Q: What does Stillinger-Weber (force field) give for tetragonal ZnCd4Se5 (space group #82)?
A: The volume of the unit cell is 532.8 Å³ and the number of formula units Z is 2.

Q: What does DFT (PBEsol) give for ferrite (Fe)?
A: The volume of the unit cell (2 atoms) is 22.01 Å³ and the volume per atom is 11.00 Å³.

Task: estimate the r2SCAN meta-GGA result for tetragonal Ca2PdSn (space group #123).
Answer: volume of the unit cell 98.61 Å³ and number of atoms in the cell 4

Q: What does DFT (PBE) give for C49 HfSi2 (space group #63)?
A: The volume of the unit cell is 196.7 Å³, the number of atoms in the cell is 12 and the volume per atom is 16.39 Å³.

Q: What does revPBE give for orthorhombic Sn2SSe (space group #25)?
A: The volume of the unit cell is 112.9 Å³ and the number of atoms in the cell is 4.

Q: What does PBE+D2 give for GaAlAs2 (space group P3m1)?
A: The volume of the unit cell (4 atoms) is 89.64 Å³.

Q: What does rev-vdW-DF2 give for orthorhombic Sr2Sc2InGa (space group #74)?
A: The volume of the unit cell is 727.6 Å³ and the number of formula units Z is 4.

Task: estimate the PET-OMat-S (machine-learned potential) result for monoclinic Ni4AgCuSn2 (space group #6).
Answer: volume of the unit cell (Z = 1) 112.9 Å³

Q: What does SevenNet-l3i5 (machine-learned potential) give for tetragonal Cr4Ga (space group #87)?
A: The volume of the unit cell (Z = 2) is 123.2 Å³.

Task: estimate the SevenNet-l3i5 (machine-learned potential) result for triclinic Nb3MoW2Ru3Ni3 (space group #2) (remark: doubtful: it relaxed to a cell whose proportions differ from the given one's by over 8%).
Answer: volume of the unit cell 178.2 Å³, number of atoms in the cell 12 and volume per atom 14.85 Å³

Q: What does r2SCAN+rVV10 give for orthorhombic Na4TlBr5 (space group #71)?
A: The volume of the unit cell (20 atoms) is 562.2 Å³.

Task: estimate the rev-vdW-DF2 result for rhombohedral Bi3Se4 (space group #166).
Answer: volume of the unit cell (hexagonal axes, 21 atoms) 611.8 Å³

Q: What does PET-OMAD-S (machine-learned potential) give for CaCu2Si (space group R-3m)?
A: The volume of the unit cell (hexagonal axes, 12 atoms) is 210.0 Å³ and the volume per atom is 17.50 Å³.

Task: estimate the r2SCAN+rVV10 result for monoclinic CaY2ZrS6 (space group #12).
Answer: volume of the unit cell (20 atoms) 504.8 Å³ and volume per atom 25.24 Å³

Task: estimate the DFT (PBEsol) result for cubic VPd2Al (space group #225) (remark: not the ground state).
Answer: volume of the unit cell (Z = 4) 228.5 Å³ and volume per atom 14.28 Å³

Task: estimate the r2SCAN+rVV10 result for orthorhombic BaCaZnP2 (space group #36).
Answer: volume of the unit cell 490.0 Å³ and number of formula units Z 4

Task: estimate the DFT (PBEsol) result for tetragonal MgZr2N3Br (space group #123).
Answer: volume of the unit cell (7 atoms) 98.86 Å³

Q: What does PET-MAD-S 1.6 (machine-learned potential) give for monoclinic La4SbTe2S (space group #10)?
A: The volume of the unit cell (8 atoms) is 256.3 Å³.

Task: estimate the DFT (PBE) result for B2 CoAl.
Answer: volume of the unit cell (2 atoms) 23.17 Å³ and volume per atom 11.59 Å³

Q: What does DFT (PBEsol) give for monoclinic Ba3Zn2Sn3Pb (space group #8)?
A: The volume of the unit cell is 574.9 Å³ and the number of atoms in the cell is 18.

Task: estimate the r2SCAN meta-GGA result for rhombohedral KRbCu2O3 (space group #166).
Answer: volume of the unit cell (hexagonal axes) 501.2 Å³ and number of formula units Z 3

Task: estimate the MEAM (force field) result for L11 NiCu.
Answer: volume of the unit cell (hexagonal axes, Z = 3) 68.07 Å³

Q: What does r2SCAN meta-GGA give for orthorhombic FeTeSe (space group #31)?
A: The volume of the unit cell (Z = 2) is 112.7 Å³.

Task: estimate the r2SCAN meta-GGA result for trigonal Li5Cd4 (space group #164).
Answer: volume of the unit cell (9 atoms) 165.9 Å³

Task: estimate the HSE06 hybrid DFT result for CrB-type ScSi.
Answer: volume of the unit cell (8 atoms) 143.8 Å³

Task: estimate the r2SCAN meta-GGA result for cubic Ge2ClF3 (space group #198).
Answer: volume of the unit cell 430.6 Å³ and number of formula units Z 4

Task: estimate the DFT (PBEsol) result for LaCu2Si2 (space group I4/mmm).
Answer: volume of the unit cell 166.0 Å³, number of atoms in the cell 10 and volume per atom 16.60 Å³

Q: What does HSE06 hybrid DFT give for monoclinic HfSi5N8 (space group #12)?
A: The volume of the unit cell (56 atoms) is 620.5 Å³ and the volume per atom is 11.08 Å³.

Q: What does SCAN give for fcc Ir?
A: The volume of the unit cell (4 atoms) is 54.32 Å³.

Q: What does DFT (PBE) give for cubic GeSe?
A: The volume of the unit cell (8 atoms) is 181.2 Å³.

Q: What does DFT-LDA give for tetragonal SnCd2HgS4 (space group #121)?
A: The volume of the unit cell (Z = 2) is 413.4 Å³ and the volume per atom is 25.83 Å³.

Task: estimate the MACE-MPA-0+D3(BJ) (machine-learned potential) result for anatase HfO2.
Answer: volume of the unit cell 168.6 Å³ and number of formula units Z 4